Calculated properties

r2SCAN + SOC run on MgPSe₂S (C2/m), electrons in the conduction band finished: thermoelectric power (TEP) at 600 K with doping of 1e+18 per cubic centimetre = -672 μV K⁻¹, thermoelectric power (TEP) at 600 K with doping of 1e+19 per cubic centimetre = -474 μV K⁻¹, thermoelectric power (TEP) at 600 K with doping of 1e+20 per cubic centimetre = -278 μV K⁻¹, thermoelectric power (TEP) at 600 K with doping of 1e+21 per cubic centimetre = -102 μV K⁻¹
HSE06 + SOC run on Ca4SbAsO (I4mm), electrons finished: thermoelectric power (TEP) at 600 K with doping of 1e+18 per cubic centimetre = -448 μV K⁻¹, thermoelectric power (TEP) at 600 K with doping of 1e+19 per cubic centimetre = -255 μV K⁻¹, thermoelectric power (TEP) at 600 K with doping of 1e+20 per cubic centimetre = -101 μV K⁻¹
r2SCAN + SOC run on Cu3VSe4 (P-43m), electrons (remark: The undoped crystal's own electrons and holes change the coefficient by 10 μV/K or more up to 10¹⁹ per cm³ at 900 K, and the second set's often at heavier doping and lower temperature too. Those values, of which some even have their sign reversed, hang on the gap, and on giving electrons and holes the same relaxation time. r2SCAN usually makes a gap too narrow. HSE06 gives these bands a gap of 1.69 eV) finished: thermoelectric power (TEP) at 600 K with doping of 1e+18 per cubic centimetre = -764 μV K⁻¹, thermoelectric power (TEP) at 600 K with doping of 1e+19 per cubic centimetre = -572 μV K⁻¹, thermoelectric power (TEP) at 600 K with doping of 1e+20 per cubic centimetre = -374 μV K⁻¹, thermoelectric power (TEP) at 600 K with doping of 1e+21 per cubic centimetre = -187 μV K⁻¹
r2SCAN + SOC run on PrOBr (P4/nmm), holes finished: thermoelectric power (TEP) at 600 K with doping of 1e+18 per cubic centimetre = 743 μV K⁻¹, thermoelectric power (TEP) at 600 K with doping of 1e+19 per cubic centimetre = 545 μV K⁻¹, thermoelectric power (TEP) at 600 K with doping of 1e+20 per cubic centimetre = 348 μV K⁻¹, thermoelectric power (TEP) at 600 K with doping of 1e+21 per cubic centimetre = 163 μV K⁻¹
HSE06 + SOC run on beta-GaS, electrons in the conduction band finished: thermoelectric power (TEP) at 600 K with doping of 1e+18 per cubic centimetre = -686 μV K⁻¹, thermoelectric power (TEP) at 600 K with doping of 1e+19 per cubic centimetre = -488 μV K⁻¹, thermoelectric power (TEP) at 600 K with doping of 1e+20 per cubic centimetre = -290 μV K⁻¹, thermoelectric power (TEP) at 600 K with doping of 1e+21 per cubic centimetre = -102 μV K⁻¹
HSE06 + SOC run on Ga₂AlTe₃ (C2/m), electrons in the conduction band finished: thermoelectric power (TEP) at 600 K with doping of 1e+18 per cubic centimetre = -636 μV K⁻¹, thermoelectric power (TEP) at 600 K with doping of 1e+19 per cubic centimetre = -439 μV K⁻¹, thermoelectric power (TEP) at 600 K with doping of 1e+20 per cubic centimetre = -253 μV K⁻¹, thermoelectric power (TEP) at 600 K with doping of 1e+21 per cubic centimetre = -110 μV K⁻¹
HSE06 + SOC run on CaMgSi (Pnma), electrons in the conduction band finished: thermoelectric power (TEP) at 600 K with doping of 1e+19 per cubic centimetre = -347 μV K⁻¹, thermoelectric power (TEP) at 600 K with doping of 1e+20 per cubic centimetre = -232 μV K⁻¹, thermoelectric power (TEP) at 600 K with doping of 1e+21 per cubic centimetre = -87 μV K⁻¹
HSE06 + SOC run on In3AsP2 (Cc), electrons finished: thermoelectric power (TEP) at 600 K with doping of 1e+18 per cubic centimetre = -248 μV K⁻¹, thermoelectric power (TEP) at 600 K with doping of 1e+19 per cubic centimetre = -96 μV K⁻¹
HSE06 + SOC run on Sr₂As₆O₁₁ (P1), p-type carriers finished: thermoelectric power (TEP) at 600 K with doping of 1e+18 per cubic centimetre = 694 μV K⁻¹, thermoelectric power (TEP) at 600 K with doping of 1e+19 per cubic centimetre = 496 μV K⁻¹, thermoelectric power (TEP) at 600 K with doping of 1e+20 per cubic centimetre = 299 μV K⁻¹, thermoelectric power (TEP) at 600 K with doping of 1e+21 per cubic centimetre = 111 μV K⁻¹
r2SCAN + SOC run on KAlF₄ (P2₁/m), p-type carriers (remark: The holes are so heavy that they may hop rather than move in bands, which the calculation assumes) finished: thermoelectric power (TEP) at 600 K with doping of 1e+18 per cubic centimetre = 841 μV K⁻¹, thermoelectric power (TEP) at 600 K with doping of 1e+19 per cubic centimetre = 643 μV K⁻¹, thermoelectric power (TEP) at 600 K with doping of 1e+20 per cubic centimetre = 444 μV K⁻¹, thermoelectric power (TEP) at 600 K with doping of 1e+21 per cubic centimetre = 244 μV K⁻¹
r2SCAN + SOC run on In₂AlF₉ (P321), electrons in the conduction band finished: thermoelectric power (TEP) at 600 K with doping of 1e+18 per cubic centimetre = -501 μV K⁻¹, thermoelectric power (TEP) at 600 K with doping of 1e+19 per cubic centimetre = -305 μV K⁻¹, thermoelectric power (TEP) at 600 K with doping of 1e+20 per cubic centimetre = -129 μV K⁻¹
r2SCAN + SOC run on AlRhF₆ (R-3), electrons in the conduction band (remark: The electrons are so heavy that they may hop rather than move in bands, which the calculation assumes) finished: thermoelectric power (TEP) at 600 K with doping of 1e+18 per cubic centimetre = -850 μV K⁻¹, thermoelectric power (TEP) at 600 K with doping of 1e+19 per cubic centimetre = -651 μV K⁻¹, thermoelectric power (TEP) at 600 K with doping of 1e+20 per cubic centimetre = -453 μV K⁻¹, thermoelectric power (TEP) at 600 K with doping of 1e+21 per cubic centimetre = -254 μV K⁻¹
HSE06 + SOC run on AgAsO₃ (C2/m), p-type carriers finished: thermoelectric power (TEP) at 600 K with doping of 1e+18 per cubic centimetre = 695 μV K⁻¹, thermoelectric power (TEP) at 600 K with doping of 1e+19 per cubic centimetre = 497 μV K⁻¹, thermoelectric power (TEP) at 600 K with doping of 1e+20 per cubic centimetre = 300 μV K⁻¹, thermoelectric power (TEP) at 600 K with doping of 1e+21 per cubic centimetre = 116 μV K⁻¹
HSE06 + SOC run on AgBO₂ (I-42d), p-type carriers finished: thermoelectric power (TEP) at 600 K with doping of 1e+18 per cubic centimetre = 845 μV K⁻¹, thermoelectric power (TEP) at 600 K with doping of 1e+19 per cubic centimetre = 647 μV K⁻¹, thermoelectric power (TEP) at 600 K with doping of 1e+20 per cubic centimetre = 450 μV K⁻¹, thermoelectric power (TEP) at 600 K with doping of 1e+21 per cubic centimetre = 262 μV K⁻¹
HSE06 + SOC run on langasite-type La₃Ga₅SnO₁₄, electrons in the conduction band finished: thermoelectric power (TEP) at 600 K with doping of 1e+18 per cubic centimetre = -469 μV K⁻¹, thermoelectric power (TEP) at 600 K with doping of 1e+19 per cubic centimetre = -275 μV K⁻¹, thermoelectric power (TEP) at 600 K with doping of 1e+20 per cubic centimetre = -107 μV K⁻¹
HSE06 + SOC run on MoO₂F₂ (Cmcm), p-type carriers finished: thermoelectric power (TEP) at 600 K with doping of 1e+18 per cubic centimetre = 720 μV K⁻¹, thermoelectric power (TEP) at 600 K with doping of 1e+19 per cubic centimetre = 522 μV K⁻¹, thermoelectric power (TEP) at 600 K with doping of 1e+20 per cubic centimetre = 324 μV K⁻¹, thermoelectric power (TEP) at 600 K with doping of 1e+21 per cubic centimetre = 129 μV K⁻¹
r2SCAN + SOC run on Ba₃W₂O₉ (R-3c), electrons in the conduction band (remark: The electrons are so heavy that they may hop rather than move in bands, which the calculation assumes) finished: thermoelectric power (TEP) at 600 K with doping of 1e+18 per cubic centimetre = -774 μV K⁻¹, thermoelectric power (TEP) at 600 K with doping of 1e+19 per cubic centimetre = -576 μV K⁻¹, thermoelectric power (TEP) at 600 K with doping of 1e+20 per cubic centimetre = -377 μV K⁻¹, thermoelectric power (TEP) at 600 K with doping of 1e+21 per cubic centimetre = -176 μV K⁻¹
HSE06 + SOC run on brookite TiO₂, p-type carriers finished: thermoelectric power (TEP) at 600 K with doping of 1e+18 per cubic centimetre = 729 μV K⁻¹, thermoelectric power (TEP) at 600 K with doping of 1e+19 per cubic centimetre = 532 μV K⁻¹, thermoelectric power (TEP) at 600 K with doping of 1e+20 per cubic centimetre = 341 μV K⁻¹, thermoelectric power (TEP) at 600 K with doping of 1e+21 per cubic centimetre = 186 μV K⁻¹
HSE06 + SOC run on KCu₂NbS₄ (Ama2), p-type carriers finished: thermoelectric power (TEP) at 600 K with doping of 1e+18 per cubic centimetre = 724 μV K⁻¹, thermoelectric power (TEP) at 600 K with doping of 1e+19 per cubic centimetre = 525 μV K⁻¹, thermoelectric power (TEP) at 600 K with doping of 1e+20 per cubic centimetre = 330 μV K⁻¹, thermoelectric power (TEP) at 600 K with doping of 1e+21 per cubic centimetre = 150 μV K⁻¹
r2SCAN + SOC run on CaPtP (Pmc2₁), electrons in the conduction band (remark: The undoped crystal's own electrons and holes change the coefficient by 10 μV/K or more up to 10²⁰ per cm³ at 300 K, up to 10²⁰ at 600 K and up to 10²¹ at 900 K, and the second set's often at heavier doping and lower temperature too. Those values hang on the overlap, and on giving electrons and holes the same relaxation time. r2SCAN can close a real gap. HSE06 gives these bands no gap) finished: thermoelectric power (TEP) at 600 K with doping of 1e+18 per cubic centimetre = -33 μV K⁻¹, thermoelectric power (TEP) at 600 K with doping of 1e+19 per cubic centimetre = -35 μV K⁻¹, thermoelectric power (TEP) at 600 K with doping of 1e+20 per cubic centimetre = -54 μV K⁻¹, thermoelectric power (TEP) at 600 K with doping of 1e+21 per cubic centimetre = -86 μV K⁻¹
r2SCAN + SOC run on tetragonal SrTiO₃ (I4/mcm), p-type carriers finished: thermoelectric power (TEP) at 600 K with doping of 1e+18 per cubic centimetre = 808 μV K⁻¹, thermoelectric power (TEP) at 600 K with doping of 1e+19 per cubic centimetre = 610 μV K⁻¹, thermoelectric power (TEP) at 600 K with doping of 1e+20 per cubic centimetre = 412 μV K⁻¹, thermoelectric power (TEP) at 600 K with doping of 1e+21 per cubic centimetre = 220 μV K⁻¹
r2SCAN + SOC run on ZrTiSe4 (P2/m), electrons (remark: The undoped crystal's own electrons and holes change the coefficient by 10 μV/K or more up to 10²⁰ per cm³ at 300 K, up to 10²⁰ at 600 K and up to 10²¹ at 900 K, and the second set's often at heavier doping and lower temperature too. Those values, of which some even have their sign reversed, hang on the overlap, and on giving electrons and holes the same relaxation time. r2SCAN can close a real gap. HSE06 gives these bands a gap of 0.23 eV) finished: thermoelectric power (TEP) at 600 K with doping of 1e+18 per cubic centimetre = 22 μV K⁻¹, thermoelectric power (TEP) at 600 K with doping of 1e+19 per cubic centimetre = 15 μV K⁻¹, thermoelectric power (TEP) at 600 K with doping of 1e+20 per cubic centimetre = -52 μV K⁻¹, thermoelectric power (TEP) at 600 K with doping of 1e+21 per cubic centimetre = -121 μV K⁻¹
r2SCAN + SOC run on hibonite (CaAl₁₂O₁₉), electrons in the conduction band finished: thermoelectric power (TEP) at 600 K with doping of 1e+18 per cubic centimetre = -489 μV K⁻¹, thermoelectric power (TEP) at 600 K with doping of 1e+19 per cubic centimetre = -294 μV K⁻¹, thermoelectric power (TEP) at 600 K with doping of 1e+20 per cubic centimetre = -119 μV K⁻¹
HSE06 run on RbDyS₂ (R-3m), electrons in the conduction band finished: thermoelectric power (TEP) at 600 K with doping of 1e+18 per cubic centimetre = -617 μV K⁻¹, thermoelectric power (TEP) at 600 K with doping of 1e+19 per cubic centimetre = -420 μV K⁻¹, thermoelectric power (TEP) at 600 K with doping of 1e+20 per cubic centimetre = -228 μV K⁻¹, thermoelectric power (TEP) at 600 K with doping of 1e+21 per cubic centimetre = -78 μV K⁻¹